Simulation summary

Cd1 Hg1 S1 Se1 (R3m) by Stillinger-Weber (force field) → cell volume (hexagonal axes, 12 atoms) 317.2 Å³
K2Fe4Cm2O11 (Cmmm) by r²SCAN+U → cell volume 460.9 Å³, number of atoms in the cell 38